{"compound": "tetragonal La₂Rh₄Ge₃P", "space_group": "P4̄m2", "method": "r²SCAN", "average Bader volume of La [Å3]": 20.5, "average Bader volume of Rh [Å3]": 19.2, "average Bader volume of Ge [Å3]": 16.2, "average Bader volume of P [Å3]": 16.4}
{"compound": "monoclinic LiNpSn₂Br₈", "space_group": "P2/m", "method": "r²SCAN+U", "average Bader volume of Li [Å3]": 4.3, "average Bader volume of Np [Å3]": 22.6, "average Bader volume of Sn [Å3]": 24.1, "average Bader volume of Br [Å3]": 41.0}
{"compound": "YNb2Fe9", "space_group": "R-3m", "method": "r²SCAN", "average Bader volume of Y [Å3]": 14.0, "average Bader volume of Nb [Å3]": 15.6, "average Bader volume of Fe [Å3]": 13.7}
{"compound": "tetragonal YScMg₁₄", "space_group": "P4/mmm", "method": "r²SCAN", "average Bader volume of Y [Å3]": 23.9, "average Bader volume of Sc [Å3]": 19.3, "average Bader volume of Mg [Å3]": 23.4}
{"compound": "Fr2BeTe2", "space_group": "Ibam", "method": "r²SCAN+rVV10", "average Bader volume of Fr [Å3]": 46.2, "average Bader volume of Be [Å3]": 3.5, "average Bader volume of Te [Å3]": 53.4}
{"compound": "rhombohedral NaBa₃PaO₆", "space_group": "R3̄c", "method": "r²SCAN", "average Bader volume of Na [Å3]": 9.0, "average Bader volume of Ba [Å3]": 25.2, "average Bader volume of Pa [Å3]": 15.1, "average Bader volume of O [Å3]": 16.9}
{"compound": "orthorhombic LaMg₂Bi₃", "space_group": "Pmc2₁", "method": "r²SCAN+rVV10", "average Bader volume of La [Å3]": 25.5, "average Bader volume of Mg [Å3]": 8.0, "average Bader volume of Bi [Å3]": 46.3}
{"compound": "K2CaPbCl6", "space_group": "P21/c", "method": "r²SCAN+rVV10", "average Bader volume of K [Å3]": 21.5, "average Bader volume of Ca [Å3]": 13.0, "average Bader volume of Pb [Å3]": 23.8, "average Bader volume of Cl [Å3]": 35.4}